Cl6K2V [Pnnm, orthorhombic] by DFT-HSE06 → magnitude of the largest V magnetic moment within atomic spheres 0.94 μB
MnPt5 [Cmmm, orthorhombic] by DFT-r2SCAN → phonon free energy at 50 K 24 meV atom⁻¹, phonon free energy at 100 K 19 meV atom⁻¹, phonon free energy at 200 K -4 meV atom⁻¹, phonon free energy at 298 K -38 meV atom⁻¹, phonon free energy at 600 K -188 meV atom⁻¹, phonon free energy at 1000 K -446 meV atom⁻¹
Ge3P3Rb [Pmc21, orthorhombic] by DFT-HSE06 → theoretical energy gap 1.77 eV
CoFeSiTa [F-43m, cubic] by DFT-HSE06 → cell volume per atom 12.4 Å^3/atom
tetragonal AgGaS2, magnesium atom occupying a gallium lattice site (Mg_{Ga}) by r²SCAN with HSE06 band edges (remark: further charges may be stable) → transition level ε(0/-1) measured from the VBM 0.42 eV, transition level ε(0/-1) measured down from the CBM 1.82 eV
AlCoIn2Ir2Ti3 [Amm2, orthorhombic] by DFT-PBEsol → net magnetic moment μ 0.03 μ_B/atom
COSc2 [C2/c, monoclinic] by DFT-r2SCAN → Sc 3d electron count per atom (filled states) 1.6, barycentre of the filled part of the Sc 3d band referenced to the Fermi energy -2.86 eV, C 2p electron count per atom (filled states) 3.5, barycentre of the filled part of the C 2p band referenced to the Fermi energy -1.63 eV, O 2p electron count per atom (filled states) 5.0, barycentre of the filled part of the O 2p band referenced to the Fermi energy -5.06 eV
SSiZr [P4/nmm, tetragonal] by DFT-PBE → longitudinal sound velocity 7.06 km s⁻¹, transverse sound velocity vt 4.24 km s⁻¹, Debye temperature (ΘD) 538 K
CaGe2Pt [Immm, orthorhombic] by DFT-r2SCAN → interband part of Im ε(ω) at a photon energy of 3 eV 10, interband part of Im ε(ω) at a photon energy of 5 eV 8.2
CaSbSn2 [P4/mmm, tetragonal] by r²SCAN+rVV10 → Fermi-level DOS projected onto Ca 3d orbitals (per eV per Ca atom) 0.31, Fermi-level DOS projected onto Sn 5s orbitals (per eV per Sn atom) 0.067, Fermi-level DOS projected onto Sn 5p orbitals (per eV per Sn atom) 0.51, Fermi-level DOS projected onto Sb 5s orbitals (per eV per Sb atom) 0.056, Fermi-level DOS projected onto Sb 5p orbitals (per eV per Sb atom) 0.35
AlNbZn (011) surface [Imma, orthorhombic], outermost layer Nb, subsurface Al by DFT-r2SCAN → work function Φ 4.01 eV
hcp Zn [P63/mmc, hexagonal] by r²SCAN0 (remark: without LO-TO splitting) → maximum zone-center phonon frequency (no LO-TO splitting) 131 cm^-1 [observed: highest zone-centre phonon = 4.57 THz (hcp, 80 K, Γ3+ mode)]
CaMgSn [Pnma, orthorhombic] by DFT-r2SCAN → rms atomic displacement of calcium per Cartesian direction at 0 K 0.056 angstrom, rms atomic displacement of magnesium per Cartesian direction at 0 K 0.061 angstrom, rms atomic displacement of tin per Cartesian direction at 0 K 0.040 angstrom
CrGa5Y [P4/mmm, tetragonal], magnetic moments reversed on every other (110) plane by DFT-PBEsol → cell volume per atom 17.7 Å^3/atom
Ca2GeO4(010)/Si(110) heterostructure by r²SCAN+rVV10 with HSE06 band edges → valence band offset ΔEv (positive if lower in Si) -3.25 eV, conduction band offset ΔEc (positive if lower in Si) 1.09 eV
CuNiPdTa [Pmm2, orthorhombic], 2/2 superlattice by MS-PBEl → theoretical energy gap 0.00 eV